First-principles data

At the DFT-LDA level, an As_Bi center in Ti₄C₃Bi [P6₃/mmc, #194] (doped with 12.5% arsenic) shows a density of states within about 0.4 eV of the Fermi level of 0.462 states/eV per atom.
According to DFT-LDA, Cu₃IrZn₈ [Pm-3m, #221] has a density of states within about 0.4 eV of the Fermi level of 0.369 states/eV per atom.
At the DFT (r2SCAN) level, a V_Sr[0] center in Sr₃LaFe₄O₁₂ [Im-3m, #229] (simulation box of 40 atoms) shows a density of states within about 0.4 eV of the Fermi level of 0.165 states/eV per atom and a largest spin moment on one atom of 3.297 μB.
According to DFT-LDA, V₂SSe₃ [Pmn2₁, #31] has a density of states within about 0.4 eV of the Fermi level of 0.726 states/eV per atom, a spin polarisation near the Fermi level of 13.10 % and a largest spin moment on one atom of 0.700 μB.
At the DFT-LDA level, platinous bromide [Pa-3, #205] shows a density of states within about 0.4 eV of the Fermi level of 0.493 states/eV per atom.
According to DFT (r2SCAN), a Sn_Al center in RuNiGaAl [Pmmm, #47] (doped with 12.5% tin) has a density of states within about 0.4 eV of the Fermi level of 0.345 states/eV per atom.
According to DFT (PBEsol), a Ga_Ni center (next to 4 Ni, 4 Pd and 4 Pt) in FePtPd₂Ni₄ [Pmmm, #47] (1 out of 16) has a density of states within about 0.4 eV of the Fermi level of 1.124 states/eV per atom, a spin polarisation near the Fermi level of -42.74 % and a largest spin moment on one atom of 3.001 μB.
According to rVV10, Ge₄SSe₇ [P3m1, #156] (with the lattice vectors of Sn₄SSe₇) has a density of states within about 0.4 eV of the Fermi level of 0.553 states/eV per atom.
At the DFT (PBEsol) level, a Sn_Al center in Zn₂AlTe₄ [P-42m, #111] (1 out of 4) shows a density of states within about 0.4 eV of the Fermi level of 0.500 states/eV per atom.
At the DFT-LDA level, YSc₃Al₄Ge₄ [Cm, #8] shows a density of states within about 0.4 eV of the Fermi level of 0.349 states/eV per atom.
At the N12 level, Au₂SbSe [Cm, #8] shows a density of states within about 0.4 eV of the Fermi level of 0.382 states/eV per atom.
At the AM05 level, Zr₂CuP₂ [P6₃/mmc, #194] shows a density of states within about 0.4 eV of the Fermi level of 0.454 states/eV per atom.
At the DFT (PBEsol) level, RuPN [Pmn2₁, #31] (atomic ordering with Pm symmetry) shows a density of states within about 0.4 eV of the Fermi level of 0.160 states/eV per atom and an energy relative to the Pmn21 order of 2.234 meV/atom.
According to DFT (r2SCAN), Sc4NiPt3Cu4Sn4 [P-43m] (+3% biaxial strain in the (001) plane, other dimensions held) has a density of states within about 0.4 eV of the Fermi level of 0.356 states/eV per atom and a mean in-plane stress, positive in tension of 6.885 GPa.
At the r²SCAN+rVV10 level, Pd₃Al [Pm-3m, #221] shows a density of states within about 0.4 eV of the Fermi level of 0.692 states/eV per atom.
At the DFT (r2SCAN) level, a V_C[0] center (next to 6 Ti) in TiNbAlC [P-3m1, #164] (simulation box of 32 atoms) shows a density of states within about 0.4 eV of the Fermi level of 0.415 states/eV per atom.
According to DFT (PBEsol), Fe₂RhPd [P4/mmm, #123] has a density of states within about 0.4 eV of the Fermi level of 0.874 states/eV per atom and a largest spin moment on one atom of 2.876 μB.
At the hybrid DFT (HSE06) level, Ag₃AlS₄ [Pmm2, #25] shows a density of states within about 0.4 eV of the Fermi level of 0.484 states/eV per atom.
According to optB88-vdW, Ti substituting for Al in PdAl2 [Fm-3m] (1 in 32) (remark: doubtful) has a density of states within about 0.4 eV of the Fermi level of 0.394 states/eV per atom.
At the HSEsol+SOC level, PdAl [Pnma, #62] shows a density of states within about 0.4 eV of the Fermi level of 0.214 states/eV per atom.
According to DFT (PBEsol), AgSnZnMnSe₄ [C2, #5] (collinear up-up-down state) has a density of states within about 0.4 eV of the Fermi level of 0.287 states/eV per atom, a spin polarisation near the Fermi level of 0.12 %, a largest spin moment on one atom of 3.837 μB and an energy relative to the parallel start of 73.73 meV per Mn atom.
At the r²SCAN+SOC level, a neutral Mg vacancy (11-fold site) in Mg4Pd5Bi4 [R3m] (52-atom cell) shows a density of states within about 0.4 eV of the Fermi level of 0.377 states/eV per atom.
At the mBEEF level, a Sb_Sn center in VSnS₂Se₂ [P-3m1, #164] (1 out of 4) shows a density of states within about 0.4 eV of the Fermi level of 0.362 states/eV per atom, a spin polarisation near the Fermi level of 65.05 %, a net spin moment of the cell of 4.427 μB and a largest spin moment on one atom of 1.612 μB.
According to LDA+SOC, TaVIr₂O₈ [Immm, #71] has a density of states within about 0.4 eV of the Fermi level of 0.526 states/eV per atom and a largest spin moment on one atom of 0.020 μB.
According to PBEsol+SOC, Zn₂VSe₄ [I-4, #82] has a density of states within about 0.4 eV of the Fermi level of 0.318 states/eV per atom, a largest spin moment on one atom of 1.093 μB and a largest orbital moment on one atom, in size of 0.016 μB.
At the DFT-LDA level, Ta₃NbAs₄O₄ [P1, #1] shows a density of states within about 0.4 eV of the Fermi level of 0.412 states/eV per atom.
At the DFT (r2SCAN) level, La3GaIn2 [P4/mmm] shows a density of states within about 0.4 eV of the Fermi level of 0.620 states/eV per atom and a highest zone-centre vibration of the computed cell of 156.8 cm⁻¹.
At the r²SCAN+SOC level, a Bi_Nb center in NbRu₂Al [Fm-3m, #225] (doped with 25% bismuth) shows a density of states within about 0.4 eV of the Fermi level of 0.104 states/eV per atom.
According to hybrid DFT (HSE06), a Pd_Ni[0] center (6-fold site) in PdNi₅Se₈ [I-4m2, #119] (simulation box of 28 atoms) has a density of states within about 0.4 eV of the Fermi level of 0.412 states/eV per atom.
At the DFT (PBEsol) level, Pd₄Ag₂ZnHg [P4/mmm, #123] (superlattice, 1/1 stacking) shows a density of states within about 0.4 eV of the Fermi level of 0.280 states/eV per atom.
At the DFT (PBEsol) level, CaRh₂P₂ [I4/mmm, #139] shows a density of states within about 0.4 eV of the Fermi level of 0.515 states/eV per atom.
According to DFT (r2SCAN), a V_Ca[0] center (site 2 of 2) in Ca₂HfTaN₄ [P2/m, #10] (simulation box of 32 atoms) has a density of states within about 0.4 eV of the Fermi level of 0.143 states/eV per atom.